Valence-band holes in monoclinic SeS (space group #5) was studied in r2SCAN + SOC, where its largest ratio of power factor to scattering time at 300 K equals 11 ×10¹⁰ W/(m K² s), its largest ratio of power factor to scattering time at 600 K equals 30 ×10¹⁰ W/(m K² s) and its largest ratio of power factor to scattering time at 900 K equals 45 ×10¹⁰ W/(m K² s).
triclinic zirconium ruthenium oxide Zr6RuO (space group #2) was studied in DFT-r2SCAN, where its mean imaginary part of the interband dielectric function from 800 to 2500 nm equals 40.